r2SCAN gives Ni₅Pt₆Ti (Cmmm, No. 65) a n(Ti 3d) per atom summed over filled states of 2.8, a normalized first moment of the occupied Ti 3d projected density of states about E_F of -3.05 eV, a n(Ni 3d) per atom summed over filled states of 8.7, a normalized first moment of the occupied Ni 3d projected density of states about E_F of -1.98 eV, a n(Pt 5d) per atom summed over filled states of 9.0 and a normalized first moment of the occupied Pt 5d projected density of states about E_F of -3.85 eV.
r2SCAN predicts that Sc6PdGa2 (Immm) has a n(Ga 4p) per atom summed over filled states of 2.8 and a normalized first moment of the occupied Ga 4p projected density of states about E_F of -1.87 eV.
r2SCAN gives Cu₁₀Ga₃₄Ta₇ (Cmmm, No. 65) a n(Ta 5d) per atom summed over filled states of 4.4, a normalized first moment of the occupied Ta 5d projected density of states about E_F of -2.66 eV, a n(Cu 3d) per atom summed over filled states of 9.7, a normalized first moment of the occupied Cu 3d projected density of states about E_F of -3.58 eV, a n(Ga 4s) per atom summed over filled states of 1.1 and a normalized first moment of the occupied Ga 4s projected density of states about E_F of -6.88 eV.
r²SCAN+rVV10 predicts that C₃₀H₃₀Er₂N₂O₁₆ (P1̄, No. 2) has a n(N 2p) per atom summed over filled states of 2.9, a barycentre of the filled part of the N 2p band referenced to the valence band edge E_v of -3.89 eV, a n(H 1s) per atom summed over filled states of 0.6, a barycentre of the filled part of the H 1s band referenced to the valence band edge E_v of -5.07 eV, a n(Er 5d) per atom summed over filled states of 1.1 and a barycentre of the filled part of the Er 5d band referenced to the valence band edge E_v of -3.58 eV.
r2SCAN predicts that Ag₂Ca₂In₃ (C2/m, No. 12) has a n(Ag 4d) per atom summed over filled states of 9.8, a normalized first moment of the occupied Ag 4d projected density of states about E_F of -5.34 eV, a n(In 5s) per atom summed over filled states of 1.3, a normalized first moment of the occupied In 5s projected density of states about E_F of -5.64 eV, a n(In 5p) per atom summed over filled states of 2.7 and a normalized first moment of the occupied In 5p projected density of states about E_F of -2.54 eV.
r2SCAN predicts that Al₂LaY₆ (C2/m, No. 12) has a n(Al 3p) per atom summed over filled states of 2.3 and a normalized first moment of the occupied Al 3p projected density of states about E_F of -1.79 eV.
r2SCAN predicts that N₂SiTi₃ (P6₃/mmc, No. 194) has a n(Ti 3d) per atom summed over filled states of 2.7, a normalized first moment of the occupied Ti 3d projected density of states about E_F of -3.33 eV, a n(Si 3p) per atom summed over filled states of 2.9, a normalized first moment of the occupied Si 3p projected density of states about E_F of -3.93 eV, a n(N 2p) per atom summed over filled states of 4.2 and a normalized first moment of the occupied N 2p projected density of states about E_F of -5.65 eV.
r2SCAN gives AsBiMg₂O₆ (Cmcm, No. 63) a n(As 4p) per atom summed over filled states of 1.2, a barycentre of the filled part of the As 4p band referenced to the valence band edge E_v of -4.60 eV, a n(O 2p) per atom summed over filled states of 5.2 and a barycentre of the filled part of the O 2p band referenced to the valence band edge E_v of -2.10 eV.
r²SCAN+rVV10 gives Mg5Sb3 (Cm) a n(Sb 5s) per atom summed over filled states of 1.8, a barycentre of the filled part of the Sb 5s band referenced to the valence band edge E_v of -9.48 eV, a n(Sb 5p) per atom summed over filled states of 4.9 and a barycentre of the filled part of the Sb 5p band referenced to the valence band edge E_v of -2.55 eV.
r2SCAN predicts that Au₅Sc₆ (Immm, No. 71) has a n(Sc 3d) per atom summed over filled states of 1.8, a normalized first moment of the occupied Sc 3d projected density of states about E_F of -2.23 eV, a n(Au 5d) per atom summed over filled states of 9.6 and a normalized first moment of the occupied Au 5d projected density of states about E_F of -5.35 eV.
r2SCAN predicts that Ba₃Ga₂In₂ (Immm, No. 71) has a n(Ga 4s) per atom summed over filled states of 1.2, a normalized first moment of the occupied Ga 4s projected density of states about E_F of -6.04 eV, a n(Ga 4p) per atom summed over filled states of 2.5 and a normalized first moment of the occupied Ga 4p projected density of states about E_F of -1.96 eV.
r²SCAN+rVV10 predicts that C12H21NO2 (Cc) has a n(C 2p) per atom summed over filled states of 2.9, a barycentre of the filled part of the C 2p band referenced to the valence band edge E_v of -3.80 eV, a n(H 1s) per atom summed over filled states of 0.7, a barycentre of the filled part of the H 1s band referenced to the valence band edge E_v of -4.39 eV, a n(O 2p) per atom summed over filled states of 4.8 and a barycentre of the filled part of the O 2p band referenced to the valence band edge E_v of -3.23 eV.